First-principles data

formula; symmetry; method; result
ZrCrPt14; P4/mmm; DFT (r2SCAN); "density of states at the Fermi energy including spin-orbit interaction 1.09 per eV per atom; cohesive energy with SOC 5.42 eV/atom"
YAu2Zn; Fm-3m; DFT (r2SCAN); density of states at the Fermi energy including spin-orbit interaction 0.42 per eV per atom
Ir2InGa2; P4/mbm; DFT (r2SCAN); density of states at the Fermi energy including spin-orbit interaction 0.28 per eV per atom
KHgMn2Cl8; P-1; r2SCAN+U+rVV10; density of states at the Fermi energy including spin-orbit interaction 0.25 per eV per atom
PtCu7; Fm-3m; DFT (r2SCAN); "density of states at the Fermi energy including spin-orbit interaction 0.25 per eV per atom; cohesive energy with SOC 4.14 eV/atom"
PdCuAu6; P4/mmm; DFT (r2SCAN); density of states at the Fermi energy including spin-orbit interaction 0.29 per eV per atom
Rb3Np2ZrSe6; C2/m; r2SCAN+rVV10; density of states at the Fermi energy including spin-orbit interaction 0.27 per eV per atom
Y4IrGe8; Pmm2; DFT (r2SCAN); density of states at the Fermi energy including spin-orbit interaction 0.35 per eV per atom